{"formula": "Al4 Co1 Ir2", "sg": "R-3m", "xc": "MACE-MPA-0 (machine-learned potential)", "E_form [eV atom⁻¹]": -0.77}
{"formula": "C4H10N4O2", "sg": "P2_1/c", "xc": "HSE06+BSE", "binding energy Eb of the lowest-energy direct exciton [eV]": 1.462, "lowest dipole-allowed exciton energy [eV]": 4.634, "index of refraction at 589 nm (excitons included)": 1.733}
{"formula": "C2 Ge3 Pb1 Si14", "sg": "Pm", "xc": "DFT-r2SCAN", "length of lattice vector a [Å]": 6.566, "lattice parameter b [Å]": 3.797, "c-axis length [Å]": 15.71, "ρ [g cm⁻³]": 3.605, "mean nearest-neighbour (NN) spacing [Å]": 2.244, "interaxial angle β in the conventional cell [°]": 97.93}
{"formula": "As1 Cd1 Ga1 S1", "sg": "R3m", "xc": "DFT-r2SCAN", "wavenumber of the highest-lying longitudinal polar phonon [cm^-1]": 355}
{"formula": "Cs1 F6 H1 Rh1", "sg": "P-1", "xc": "r2SCAN shifted to the HSE06 gap", "computed optical absorption onset relative to Eg [eV]": 0.05, "direct absorption onset at α = 10 μm⁻¹ [eV]": 4.85, "direct absorption coefficient at 589 nm [per μm]": 0.00, "ideal solar cell efficiency for a 0.5 μm thick absorber with direct absorption only [%]": 4.3}
{"formula": "Ba2 Ge1 La1 Se5", "sg": "Cmc2_1", "xc": "r2SCAN+rVV10", "barycentre of the filled part of the Ge 4s band referenced to the Fermi energy [eV]": -8.80, "occupation n_4p per Ge atom": 2.2, "occupation n_4p per Se atom": 4.9, "barycentre of the filled part of the Se 4p band referenced to the Fermi energy [eV]": -2.77}
{"formula": "Au1 Pb4", "sg": "Ccce", "xc": "DFT-r2SCAN", "magnetic moment per atom [Bohr magnetons per atom]": 0.00}
{"formula": "Ag1 Co1 Zn6", "sg": "P4/mmm", "xc": "DFT-r2SCAN", "magnetic moment per atom [Bohr magnetons per atom]": 0.17}
{"formula": "La3 Mg4 Sc1", "sg": "P4/mmm", "xc": "DFT-r2SCAN", "bulk modulus [GPa]": 35}
{"formula": "Cl4 Rb2 Zn1", "sg": "Pnma", "xc": "r2SCAN+rVV10", "ρ [g cm⁻³]": 3.07, "formation energy ΔEcp relative to the most competing phases [meV/atom]": -19, "cohesive energy [eV atom⁻¹]": 3.22}
{"formula": "Cd1 Te1", "case": "complex formed by Cl on the Te site and Ga on the Cd site", "xc": "DFT-HSE06", "E_bind (energy released on pairing) for p-type limit, EF = Ev [eV]": -0.37, "E_bind (energy released on pairing) for EF = Ev + Eg/2 [eV]": -0.37, "E_bind (energy released on pairing) for n-type limit, EF = Ec [eV]": 0.69, "E_bind (energy released on pairing) for neutral pair from neutral constituents [eV]": 0.69}
{"formula": "CsHoTe2", "sg": "P63/mmc", "xc": "r2SCAN+rVV10", "ρ [g cm⁻³]": 6.00, "formation energy ΔEcp relative to the most competing phases [meV/atom]": -84}
{"formula": "Ba3 In6 Sn5", "sg": "Pmmn", "xc": "DFT-r2SCAN", "DOS at EF with SOC [per eV per atom]": 0.32}
{"formula": "Ca1 Eu1 Te2", "sg": "R-3m", "xc": "r2SCAN+rVV10", "maximum ρλ over the transport axes [×10⁻¹⁶ Ω m²]": 669, "transport spin polarization [%]": 100}
{"formula": "Ga2 Mg1 Pd1", "sg": "Cmcm", "xc": "DFT-r2SCAN", "Pd 4d PDOS at EF (states/eV/Pd atom)": 0.15, "Ga 4s PDOS at EF (states/eV/Ga atom)": 0.060, "Ga 4p PDOS at EF (states/eV/Ga atom)": 0.35}
{"formula": "TaCu3Po4", "sg": "P-43m", "xc": "r2SCAN+rVV10", "ρ [g cm⁻³]": 9.10, "formation energy ΔEcp relative to the most competing phases [meV/atom]": 10, "cohesive energy [eV atom⁻¹]": 3.83}
{"formula": "tetragonal YNbO4", "sg": "I4_1/a", "xc": "r2SCAN shifted to the HSE06 gap", "direct absorption onset at α = 1 μm⁻¹ [eV]": 5.65, "computed optical absorption onset relative to Eg [eV]": 0.19, "direct absorption onset at α = 10 μm⁻¹ [eV]": 5.82, "direct absorption coefficient at 589 nm [per μm]": 0.00, "ideal solar cell efficiency for a 0.5 μm thick absorber with direct absorption only [%]": 0.0}
{"formula": "Li2Ba4Cd3As6", "sg": "Cmcm", "xc": "r2SCAN+rVV10", "occupation n_4p per As atom": 4.7, "centre of gravity of the occupied As 4p states with respect to the top of the valence band [eV]": -1.96}
{"formula": "anticotunnite Li2O", "case": "Na on the Li site, 4c lattice site at (0.01, 0.25, 0.16) in reduced coordinates", "xc": "r2SCAN with HSE06 band edges", "FWHM at 300 K of the luminescence from electron capture by a centre of charge +1 [eV]": 0.79}
{"formula": "As1 Hg1 Li1", "sg": "Pnma", "xc": "r2SCAN+rVV10", "bulk modulus [GPa]": 40}
{"formula": "Ba5 I5 Sn1", "sg": "C2/m", "xc": "DFT-r2SCAN", "root mean square Fermi velocity [10⁵ m/s]": 4.26, "ħω_p,a [eV]": 1.75, "plasma frequency ωp along b [eV]": 2.09, "Drude plasma frequency for E ∥ c [eV]": 1.72}
{"formula": "pyrargyrite Ag3SbS3", "case": "electron transport", "xc": "HSE06+SOC", "Seebeck coefficient (1e+18 cm⁻³ doping, 900 K) [uV/K]": -661, "Seebeck coefficient (1e+19 cm⁻³ doping, 900 K) [uV/K]": -463, "Seebeck coefficient (1e+20 cm⁻³ doping, 900 K) [uV/K]": -271, "Seebeck coefficient (1e+21 cm⁻³ doping, 900 K) [uV/K]": -106}
{"formula": "ordered Na0.5Li0.5CdAlF6", "sg": "P312", "xc": "r2SCAN+U, scaled to measurement", "Eem(Mn²⁺) from r²SCAN+U [eV]": 2.33}
{"formula": "ordered RaSr0.5Ca0.5Br4", "sg": "C2/m", "case": "+3% uniaxial strain parallel to [010]", "xc": "HISS", "computed minimum vertical band gap [eV]": 5.831, "strain energy Es [meV/atom]": 1.550, "uniaxial tensile stress (negative in compression) [GPa]": 0.474}
{"formula": "As2 O8 Rb2 Th1", "sg": "P2_1/c", "xc": "DFT-r2SCAN", "computed minimum vertical band gap in the presence of SOC [eV]": 5.00}
{"formula": "ordered W0.5Mo0.5S1.5Se0.5", "sg": "Cm", "case": "nanosheet, 2 ML", "xc": "r2SCAN+D3(BJ)", "cleaving energy [J/m^2]": 0.48}
{"formula": "Sc3BiPO", "sg": "P21/m", "xc": "DFT-r2SCAN", "DOS at EF with SOC [per eV per atom]": 0.46}
{"formula": "Ba2P2O7", "sg": "C2/m", "xc": "DFT-PBEsol", "remark": "without LO-TO splitting", "highest optical phonon frequency at Γ [cm^-1]": 1061}
{"formula": "Pt2 Sc1 Sn1", "sg": "Pmmn", "xc": "DFT-r2SCAN", "Vzz(Sc) [×10²¹ V/m²]": 0.37, "Sc-site field-gradient asymmetry parameter": 0.69, "modulus of the scandium nuclear quadrupole coupling e²Qq/h [MHz]": 1.94, "highest Sc NQR frequency [MHz]": 0.396, "Vzz(Sn) [×10²¹ V/m²]": -8.25, "Sn-site field-gradient asymmetry parameter": 0.05}
{"formula": "Cu3 Mn1", "sg": "Pm-3m", "case": "one copper and one manganese atom with their lattice sites swapped, charge: 0", "xc": "DFT-r2SCAN", "antisite pair formation energy (nearby sites) [eV]": -0.20}
{"formula": "luzonite-type In0.25Ga0.75P", "xc": "DFT-r2SCAN", "cell volume per atom [Å³ per atom]": 21.6}
{"formula": "Al1 B4 V3", "sg": "Pmmm", "xc": "DFT-r2SCAN", "maximum ρλ over the transport axes [×10⁻¹⁶ Ω m²]": 26.2, "transport spin polarization [%]": -26}